Simulation summary

1. orthorhombic Zn3TeS2 [I2_12_12_1, no. 24], +2% biaxial strain in the (001) plane: GGA-PBEsol lowest optical-branch frequency at the BZ center (negative for an imaginary mode) 47.17 1/cm
2. tetragonal BaO2, +1.5% uniaxial strain along [001]: GGA-PBEsol lowest optical-branch frequency at the BZ center (negative for an imaginary mode) 150.3 1/cm, mean clamped-ion dielectric constant 3.644, n_avg (long-wavelength limit, mean over directions) 1.909, extraordinary minus ordinary refractive index 0.039; vs observed: unstrained BaO2 (I4/mmm): refractive index = 1.775 (at 589 nm, middle principal value)
3. LaAuCdSb2 [P3m1], on the lattice of LaAuZnSb2: r²SCAN lowest optical-branch frequency at the BZ center (negative for an imaginary mode) 49.67 1/cm
4. Hf8Mo [I4/mmm]: r²SCAN lowest optical-branch frequency at the BZ center (negative for an imaginary mode) -54.96 1/cm
5. B2AsSb [R3m], -1.5% uniaxial strain along [1-100]: GGA-PBEsol lowest optical-branch frequency at the BZ center (negative for an imaginary mode) 109.0 1/cm, mean κ_lat (T = 300 K) 293.7 W/m-K, in-plane (⊥ c) lattice thermal conductivity at 300 K 343.4 W/m-K, κ_L along the c axis at 300 K 194.2 W/m-K, κ_l,avg (300 K, no isotope scattering) 366.0 W/m-K
6. tetragonal Mn-Co-Ga compound MnCoGa [I4mm, no. 107]: GGA-PBEsol lowest optical-branch frequency at the BZ center (negative for an imaginary mode) 202.8 1/cm
7. Nb5Ni [Cmmm], +2% biaxial strain in the (001) plane: r²SCAN lowest optical-branch frequency at the BZ center (negative for an imaginary mode) 94.77 1/cm
8. orthorhombic Mg-Y-Al-In compound Mg3Y6Al2In [Immm, no. 71]: PET-OMat-S (machine-learned potential) lowest optical-branch frequency at the BZ center (negative for an imaginary mode) 55.38 1/cm
9. L12 Pd3Sn [Pm-3m]: MACE-MPA-0 (machine-learned potential) lowest optical-branch frequency at the BZ center (negative for an imaginary mode) 103.1 1/cm
10. SiBr2Cl [C2/m], at 2 GPa: r²SCAN+D3(BJ) lowest optical-branch frequency at the BZ center (negative for an imaginary mode) 34.43 1/cm
11. tetragonal KMg4SbBi2 [P4/mmm, no. 123], +2.4% uniaxial strain along [001]: PET-OMAD-S (machine-learned potential) lowest optical-branch frequency at the BZ center (negative for an imaginary mode) 42.09 1/cm
12. WC-type TaC [P-6m2], +1.12% shear strain between [11-20] and [1-100]: GGA-PBEsol lowest optical-branch frequency at the BZ center (negative for an imaginary mode) 504.7 1/cm